Computed values

KBiIrO6 (space group P312) by r2SCAN → shear modulus G 21 GPa, Young's modulus (Y) 55 GPa
RbLuNiS3 (space group P21/m) by r²SCAN+rVV10 → nearest-neighbour Ni–S distance 2.24 Å, nearest-neighbour Lu–S distance 2.62 Å, nearest-neighbour Rb–S distance 3.29 Å
cubic Ba2ScSbO6 (space group Fm-3m, #225), scandium vacancy by r²SCAN with HSE06 band edges (remark: further charges may be stable) → zero-phonon line for electron capture in charge state +1 4.09 eV, Franck-Condon shift d_FC for capture of an electron by a center of charge +1 1.25 eV, average phonon energy ⟨ħω⟩ for electron trapping at a defect of charge +1 90 meV, classical nonradiative multiphonon (NMP) barrier for electron capture in charge state +1 1.61 eV, luminescence peak if a centre of charge +1 captures an electron radiatively 2.84 eV, emission linewidth at room temperature for electron capture by the +1 charge state 0.82 eV
monoclinic SrGaNbO5 (space group C2/c, #15) by r2SCAN → electron occupation of the 2p subshell per oxygen atom 5.0, O 2p-band center vs. VBM (occupied states) -1.88 eV
4H-SiC (space group P63mc), O on C's site, site 2b at 1/3 2/3 0.44 by DD-RSH-CAM (remark: further charges may be stable) → emission bandwidth at room temperature for hole capture by a center of charge +1 0.47 eV
orthorhombic ordered Hg0.5Cd0.5S (space group Pna2_1, #33), conduction-band electrons by HSE06 + spin-orbit coupling → peak τ-scaled power factor σS²/τ at room temperature 1.4 ×10¹⁰ W/(m K² s), peak τ-scaled power factor σS²/τ at 600 K 3.8 ×10¹⁰ W/(m K² s), peak τ-scaled power factor σS²/τ at 900 K 6.9 ×10¹⁰ W/(m K² s)
trigonal ZrMoWO8 (space group P3m1, #156) by PET-OMat-S+D3(BJ) (machine-learned potential) (remark: doubtful: the cell and its end members may not have kept one structure) → energy relative to the composition-weighted average of ZrMo2O8 and ZrW2O8 in their P-3m1 forms 0.760 meV per atom
monoclinic Ca2PtSnO6 (space group P2_1/c, #14), substitutional fluorine impurity at the oxygen site, site 4e at 0.14 0.2 0.45, in the growth that favours it most by r²SCAN with HSE06 band edges (remark: further charges may be stable) → E_form (E_F at midgap) 1.47 eV